{"formula": "zirconium pentatelluride", "sg": "Cmcm", "xc": "optB86b-vdW", "unit cell volume [Å³]": 802.8, "number of formula units Z": 4}
{"formula": "NiNaSi₂O₆", "sg": "C2/c", "xc": "r2SCAN", "unit-cell volume (40 atoms) [Å³]": 410.8}
{"formula": "YCa₂Te₃", "sg": "P6₃/mcm", "xc": "PBE", "volume of the unit cell (12 atoms) [Å³]": 382.2, "volume per atom [Å³]": 31.85}
{"formula": "NiAs-type niobium monosulfide", "xc": "r2SCAN", "cell volume (Z = 2) [Å³]": 62.42, "volume per atom [Å³]": 15.61}